Simulation summary

yttrium nickel boride YNiB<sub>2</sub> in Pnma, no. 62
functional: r²SCAN
magnetic moment: 0.0 μ_B/atom

Au(111) bonded to SiC(10−10) (4H type)
functional: r²SCAN+rVV10 with HSE06 band edges
electron Schottky barrier: 1.73 eV
observed: Au on SiC (α): Schottky barrier for electrons = 1.95 eV (n-type, chemically etched surface, differential capacitance-voltage)

GaSCl in P3m1, no. 156
functional: r²SCAN+rVV10
enthalpy of formation: -1.1 eV/atom

VS (vanadium(II) sulfide) in P6<sub>3</sub>/mmc, no. 194
functional: r²SCAN
vib. free energy (50 K): 45 meV atom⁻¹
vib. free energy (100 K): 44 meV atom⁻¹
vib. free energy (200 K): 32 meV atom⁻¹
vib. free energy (298 K): 12 meV atom⁻¹
vib. free energy (600 K): -92 meV atom⁻¹
vib. free energy (1000 K): -288 meV atom⁻¹

Fr<sub>2</sub>AgAsBr<sub>6</sub> in Fm-3m, no. 225
functional: r²SCAN+SOC
valence-band spin splitting Δ<sub>v</sub>: 0.00 meV
linear spin-splitting coefficient for holes: 0.00 eV Å
conduction-band spin splitting: 0.00 meV
conduction-band spin-splitting coefficient α: 0.00 eV Å

thallium aluminum sulfide Tl<sub>3</sub>AlS<sub>3</sub> in P2<sub>1</sub>/c, no. 14
functional: r²SCAN+rVV10
average net Bader charge per Tl atom: 0.58 e
average net Bader charge per Al atom: 2.33 e
average net Bader charge per S atom: -1.36 e

intermetallic SrCaPd<sub>2</sub> in P4/mmm, no. 123
functional: r²SCAN
ratio of absorption cross-section to particle volume for a small sphere suspended in water at wavelengths of 400 to 700 nm: 35 μm²/μm³
ratio of absorption cross-section to particle volume for a small sphere suspended in water at wavelengths of 700 to 1350 nm: 4.7 μm²/μm³

intermetallic Ru<sub>8</sub>Ga in I4/mmm, no. 139
functional: SevenNet-l3i5 (machine-learned potential)
lowest optical phonon frequency at Γ (imaginary shown as negative): 89.75 cm⁻¹

zirconium titanium boride ZrTiB<sub>4</sub> in P6/mmm, no. 191, (10-13) slab
functional: r²SCAN
work function Φ: 4.1 eV

strontium gallium tantalum oxide SrGaTaO<sub>5</sub> in C2/c, no. 15, Ti dopant on a Ta site (Ti<sub>Ta</sub>)
functional: r²SCAN with HSE06 band edges
no. of unpaired electrons for defect charge +2: 1
no. of unpaired electrons for defect charge +1: 0.00
no. of unpaired electrons for defect charge -1: 0.00
no. of unpaired electrons for defect charge -2: 1

barium zirconium chloride BaZrCl<sub>6</sub> in C2/c, no. 15
functional: r²SCAN+rVV10
m<sub>e</sub>* at 3° from c: 2.2 m₀
electron mass parallel to the b-axis: 4.3 m₀
electron mass in a direction 3° away from the perpendicular to the b–c plane: 33 m₀

cesium potassium fluoride CsKF<sub>2</sub> in R-3m, no. 166
functional: HSE06
atomic volume: 23 Å³/atom

Ra<sub>2</sub>NCl in R-3m, no. 166
functional: r²SCAN+rVV10
Pugh's ductility index (B/G): 2.29
longitudinal sound velocity: 3.10 km s⁻¹
v<sub>t</sub>: 1.63 km s⁻¹
mean acoustic wave velocity: 1.82 km s⁻¹
T<sub>D</sub>: 174 K
κ<sub>L</sub>,min: 0.37 W/m-K

strontium copper aluminum silicide Sr<sub>2</sub>Cu<sub>4</sub>AlSi in P-3m1, no. 164
functional: r²SCAN
unscreened free-electron (Drude) plasma energy: 4.84 eV
lowest unscreened intraband plasma energy over electric-field directions: 2.29 eV
lowest bulk plasmon energy: 11.77 eV
LSPR quality factor −ε′/ε″ (λ = 633 nm): 0.75
solar-weighted absorptance of an optically thick sample: 39 %
T<sub>vis</sub> of a 10 nm film: 45 %

LiFe(SO<sub>4</sub>)F (lithium iron sulfate fluoride) in P2<sub>1</sub>/c, no. 14, element: Li
functional: r²SCAN+U
average lithium binding energy: 4.41 eV
mean deinsertion voltage from the starting composition to the Li-free host: 4.41 V
volume expansion on Li insertion, relative to the empty host: 9.9 %
energy of the fully Li-extracted structure relative to competing phases: 176 meV atom⁻¹

Fe3RuS8 in P2/m
functional: r²SCAN+rVV10
density: 5.23 g/cm^3
energy above the convex hull of competing phases: 25 meV atom⁻¹